DFT results

With SevenNet-0 (machine-learned potential), we obtain for LiGaO2 [R-3m] a unit cell volume (hexagonal axes, Z = 3) of 134.6 Å³ and a volume per atom of 11.21 Å³.
Calculations on CsErTe2 [R-3m, No. 166] with PBEsol yield a unit cell volume (hexagonal axes) of 455.6 Å³ and a number of atoms in the cell of 12.
With PBEsol, we obtain for cubic OSZr (remark: doubtful) a volume of the unit cell (Z = 4) of 182.1 Å³.
Calculations on Ca3(PO4)2 [R-3m] with r2SCAN yield a conventional cell volume (hexagonal axes) of 444.2 Å³ and a number of formula units Z of 3.